{"compound": "rhombohedral Zr2PS2", "space_group": "R-3m, rhombohedral", "method": "r2SCAN+rVV10", "real part of the dielectric constant at a wavelength of 633 nm": -0.14, "optical dielectric constant (imaginary part, 633 nm)": 8.0}
{"compound": "orthorhombic NbVB4", "space_group": "Immm, orthorhombic", "method": "r2SCAN meta-GGA", "Nb 4d contribution to N(E_F) in states per eV per Nb atom": 0.42, "V 3d contribution to N(E_F) in states per eV per V atom": 0.98, "B 2p contribution to N(E_F) in states per eV per B atom": 0.067}
{"compound": "rhombohedral Sr2LaN2", "space_group": "R-3m, rhombohedral", "method": "r2SCAN+rVV10", "plasma energy ħω_p [eV]": 2.15, "root mean square (RMS) electron velocity on the Fermi surface [×10⁵ m/s]": 5.10, "resistivity–mean free path product (ρλ) [×10⁻¹⁶ Ω m²]": 54.1, "lowest free-carrier plasma energy [eV]": 0.34, "ω_p,max [eV]": 2.62, "best-axis ρλ [×10⁻¹⁶ Ω m²]": 36.4}
{"compound": "hexagonal Ta4C2AsP", "space_group": "P-6m2, hexagonal", "method": "r2SCAN meta-GGA", "resistivity × MFP, worst axis [×10⁻¹⁶ Ω m²]": 12.6}
{"compound": "monoclinic Ca2LaNi2", "space_group": "C2/c, monoclinic", "method": "r2SCAN meta-GGA", "number of interstitial electrons per formula unit": 0.30}
{"compound": "Nb2Se3 (10-1) (P21/m) on top of Si2CN4 (100) (Aea2)", "method": "r2SCAN+rVV10 with HSE06 band edges", "remark": "this method failed a lab check: a barrier's change between two metals on one substrate", "electron injection barrier [eV]": 3.69, "hole injection barrier [eV]": 2.08}
{"compound": "monoclinic Sc3MgC", "space_group": "C2/m, monoclinic", "method": "r2SCAN meta-GGA", "principal EFG component V_zz at the Mg site [×10²¹ V/m²]": 0.45, "electric field gradient asymmetry η at the magnesium nucleus": 0.63, "size of the Mg NMR quadrupolar coupling C_Q [MHz]": 2.14, "frequency of the uppermost Mg NQR line [MHz]": 0.603, "principal EFG component V_zz at the C site [×10²¹ V/m²]": 0.59, "electric field gradient asymmetry η at the carbon nucleus": 0.31}
{"compound": "Zr4Ti4CdAg3", "space_group": "I4mm", "method": "r2SCAN+SOC", "density of states N(E) averaged over approximately E_F ± 0.4 eV [states/eV per atom]": 0.825}
{"compound": "tetragonal FeNi2Ag", "space_group": "P4/mmm, tetragonal", "method": "SevenNet-0 (machine-learned potential)", "remark": "doubtful: it relaxed to a cell whose proportions differ from the given one's by over 8%", "mean atomic volume [Å^3/atom]": 13.0}
{"compound": "cubic Li3GaN2", "space_group": "Ia-3, cubic", "method": "r2SCAN meta-GGA", "average energy of the polar longitudinal-optic modes [meV]": 83}
{"compound": "a-Si0.78Mg0.14Ge0.08Ox", "method": "r2SCAN+rVV10", "remark": "a learned potential made the glass", "ρ [g/cc]": 2.469, "tensile modulus [GPa]": 66.515, "average cation coordination number": 4.057, "average distance between bonded atoms [angstrom]": 1.691, "ΔE_f [eV per atom]": -2.849}
{"compound": "MgF2 (100) (P42/mnm) deposited on HfS2 (0001) (P-3m1)", "method": "r2SCAN+rVV10", "interfacial work of separation [J/m²]": 0.207, "minimum distance across the interface d_min [angstrom]": 3.01, "interface dipole potential step ΔV [eV]": 0.301}
{"compound": "rhombohedral Lu2AsTe", "space_group": "R-3m, rhombohedral", "method": "PET-MAD-S 1.6 (machine-learned potential)", "lowest zone-centre optic mode frequency (negative when imaginary) [1/cm]": 92.27}
{"compound": "monoclinic Ba5Te3SSe", "space_group": "Cm, monoclinic", "system": "+5.4% [001]/[010] shear strain", "method": "DFT (PBEsol)", "calculated energy gap [eV]": 1.38}
{"compound": "alpha-Ge", "system": "substitutional S dopant paired with an O interstitial defect", "method": "HSE06 hybrid DFT", "E_b (isolated defects minus complex) for Fermi energy at the valence band edge [eV]": 0.42, "E_b (isolated defects minus complex) for Fermi energy at mid-gap [eV]": 0.44, "E_b (isolated defects minus complex) for Fermi energy at the conduction band edge [eV]": 0.46, "E_b (isolated defects minus complex) for neutral defects [eV]": 0.46}
{"compound": "CrF6", "space_group": "R-3", "system": "at 4 GPa", "method": "HSE06 hybrid DFT", "calculated energy gap [eV]": 3.26}